Calculated properties

Task: estimate the HSEsol result for Hf₂N₂Te (P4₂/mmc).
Answer: cell volume (Z = 4) 374.4 Å³

Task: estimate the r2SCAN meta-GGA result for AgScTe₂ (R3̄m).
Answer: volume of the conventional unit cell (hexagonal axes) 322.7 Å³ and number of formula units Z 3

Task: estimate the r2SCAN+rVV10 result for La₅Ni₃Ga₂Si₃BrF (R3m).
Answer: unit cell volume (hexagonal axes) 986.9 Å³ and number of formula units Z 3

Task: estimate the HSE12 result for MnIrZn₄ (Immm) (remark: not the ground state).
Answer: cell volume 170.3 Å³ and number of atoms in the cell 12

Q: What does PET-MAD-S 1.6 (machine-learned potential) give for Sn4S5Se3 (Cm)?
A: The unit cell volume is 596.6 Å³, the number of formula units Z is 2 and the volume per atom is 24.86 Å³.

Q: What does PET-OMAD-S (machine-learned potential) give for Ta₂Al₃C₄ (P6₃/mmc)?
A: The unit-cell volume (Z = 2) is 198.5 Å³.

Q: What does r2SCAN+rVV10 give for Zn₃BeTe₄ (P4̄3m)?
A: The unit cell volume (Z = 1) is 213.0 Å³.

Q: What does r2SCAN+rVV10 give for Rb₃Dy₃TeS₈ (R3̄m)?
A: The volume of the unit cell (hexagonal axes) is 1274 Å³ and the number of formula units Z is 3.

Q: What does r2SCAN meta-GGA give for Rb₂PdH₆ (Fm3̄m)?
A: The volume of the conventional unit cell (Z = 4) is 619.6 Å³.

Task: estimate the SevenNet-0 (machine-learned potential) result for TaMoRuIr₅ (Pmm2).
Answer: unit cell volume 119.7 Å³ and number of atoms in the cell 8

Q: What does r2SCAN meta-GGA give for Mn₆FeInO₂ (Fm3̄m)?
A: The unit cell volume is 551.0 Å³, the number of atoms in the cell is 40 and the volume per atom is 13.78 Å³.

Task: estimate the PBE+U result for Ba₂VTeO₆ (R3̄m).
Answer: volume of the unit cell (hexagonal axes, 60 atoms) 897.6 Å³

Q: What does r2SCAN meta-GGA give for Lu₃CuO₆ (P1̄)?
A: The unit cell volume (10 atoms) is 122.9 Å³ and the volume per atom is 12.29 Å³.

Q: What does r2SCAN meta-GGA give for LaFeSi2 (Cmcm)?
A: The volume of the unit cell (Z = 4) is 288.6 Å³ and the volume per atom is 18.04 Å³.

Task: estimate the r2SCAN+rVV10 result for SnNbS₃Se (P3m1).
Answer: conventional cell volume 132.1 Å³ and number of formula units Z 1

Task: estimate the DFT-LDA result for indium selenoiodide (InSeI) (C2/m) (remark: doubtful: it relaxed to a cell whose proportions differ from the given one's by over 8%).
Answer: volume of the unit cell (Z = 4) 386.8 Å³

Task: estimate the Stillinger-Weber (force field) result for ordered Cd₀.₅Zn₀.₅S (P3m1).
Answer: unit cell volume 88.62 Å³ and number of atoms in the cell 4

Q: What does LAK give for Mg₄IrPtAl₂ (P6̄m2)?
A: The conventional cell volume is 141.4 Å³, the number of formula units Z is 1 and the volume per atom is 17.67 Å³.

Q: What does MACE-MPA-0 (machine-learned potential) give for CoNi₃Si₄ (Pm)?
A: The cell volume (Z = 1) is 95.56 Å³.

Task: estimate the SevenNet-l3i5 (machine-learned potential) result for Hf₂TaTiO₈ (C222).
Answer: unit cell volume 324.4 Å³ and number of atoms in the cell 24

Q: What does DFT (PBEsol) give for SrMgSnSe₄ (Fdd2)?
A: The cell volume (Z = 32) is 6288 Å³.

Q: What does r2SCAN meta-GGA give for Cd₃S₂Se (P4̄m2)?
A: The unit cell volume is 318.8 Å³ and the number of atoms in the cell is 12.

Q: What does OFR2 give for Ti2GaSb3 (P-4m2)?
A: The cell volume is 119.5 Å³ and the number of formula units Z is 1.

Q: What does DFT (PBEsol) give for Hg₂ZnTe₃ (I4/mmm)?
A: The volume of the unit cell is 308.6 Å³, the number of formula units Z is 2 and the volume per atom is 25.71 Å³.

Task: estimate the r2SCAN+U result for vanadium oxydifluoride (VOF₂) (P1).
Answer: cell volume V 299.8 Å³ and number of atoms in the cell 24

Q: What does HSEsol give for MgAlSiN3 (P21)?
A: The volume of the conventional unit cell (12 atoms) is 124.5 Å³.

Task: estimate the SCAN+rVV10 result for TiMnPt₂ (P4/mmm) (remark: doubtful).
Answer: unit cell volume (Z = 1) 57.02 Å³ and volume per atom 14.26 Å³

Task: estimate the LAK result for ordered Sn₀.₅Ge₀.₅S₂ (Cmmm).
Answer: unit cell volume 268.3 Å³ and number of atoms in the cell 12

Task: estimate the DFT (PBEsol) result for In₃Ga₂Al₂Sb₇ (I4̄m2).
Answer: volume of the conventional unit cell (Z = 2) 874.6 Å³ and volume per atom 31.23 Å³

Q: What does PET-OMat-S (machine-learned potential) give for argutite (germanium dioxide)?
A: The volume of the conventional unit cell (Z = 2) is 58.57 Å³ and the volume per atom is 9.761 Å³.

Task: estimate the r2SCAN meta-GGA result for Sc₂TcCo (Fm3̄m).
Answer: unit cell volume (Z = 4) 261.9 Å³

Task: estimate the r2SCAN meta-GGA result for Co₆Mg₃AlSi₂ (Immm).
Answer: unit cell volume 275.3 Å³ and number of atoms in the cell 24